r2SCAN+SOC predicts that tetragonal Nb2MnAu9 (P4/mmm) (remark: another spin order may be lower) has a magnetic moment per formula unit of 4.68 μB. v2-sregTM predicts that orthorhombic Sr4Ti4O11 (Amm2) has a total magnetic moment per formula unit of 1.39 μB. vdW-DF-cx predicts that Ag2WSe4 (I-42m) has a net moment of 0.00 μB per formula unit. r2SCAN+rVV10 gives tetragonal Al2SiAs2Se2 (P-42m) a total spin moment per formula unit of 0.00 μB. DFT-r2SCAN gives tetragonal Th3In5Po2 (I4/mmm) a total magnetic moment per formula unit of 0.00 μB. r2SCAN+rVV10 predicts that W3Se5S5 (P21) has a total spin moment per formula unit of 0.00 μB. DFT-r2SCAN predicts that Mg4Mn4Fe3H22 (P-43m) has a total spin moment of 0.00 μB/formula unit. DFT (LDA) predicts that tetragonal SrPtMnGe2 (I-4m2) (remark: another spin order may be lower) has a net magnetic moment per formula unit of 1.69 μB. HSE06+D3(BJ) predicts that monoclinic ZrVSe4 (P2/m) has a magnetic moment of 1.20 μB per formula unit. r2SCAN+rVV10 predicts that monoclinic Ag2CdSiSe3S (Cm) has a magnetic moment of 0.00 μB/formula unit. DFT-r2SCAN gives orthorhombic CoGaGe2 (Cmcm) a magnetic moment of 0.00 μB/formula unit. GAM gives cubic cesium manganese iodide (CsMnI3) (Pm-3m) a magnetic moment per formula unit of 0.00 μB. DFT-r2SCAN predicts that monoclinic Na2BeSiO4 (Pc) has a net moment per formula unit of 0.00 μB. DFT-r2SCAN gives cubic cesium zinc trifluoride (CsZnF3) (Pm-3m) a total magnetic moment per formula unit of 0.00 μB. r2SCAN+U gives orthorhombic KNaBaCu4O8 (Pmmn) a net moment per formula unit of 0.00 μB. DFT-r2SCAN predicts that cubic LiMgNiGe (F-43m) has a net magnetic moment per formula unit of 0.00 μB. DFT-r2SCAN predicts that orthorhombic BaCo2Sn8 (Cccm) has a total magnetic moment of 0.00 μB per formula unit. DFT-HSE06 gives tetragonal Fe3GaCd2 (P4/mmm) (remark: doubtful: the cells may differ in a second way, such as a distortion that only some of them made, so their differences needn't come from the stated change; another spin order may be lower) a net magnetic moment per formula unit of 8.51 μB. r2SCAN+rVV10 predicts that orthorhombic BaInSb (Pnma) has a total magnetic moment per formula unit of 0.00 μB. DFT-r2SCAN gives NaNbO2 (P63/mmc) a total magnetic moment of 0.00 μB per formula unit. DFT-r2SCAN gives orthorhombic NaLa2Pd3 (Cmcm) a magnetic moment of 0.00 μB/formula unit. DFT-r2SCAN gives trigonal HgTiTe2 (P-3m1) a total magnetic moment per formula unit of 0.00 μB. vdW-DF-cx predicts that monoclinic VTiTe4 (P2/m) has a net moment per formula unit of 1.34 μB. DFT-HSE06 predicts that tetragonal iron(II) oxide (FeO) (P4_2/mmc) has a net magnetic moment of 0.00 μB per formula unit.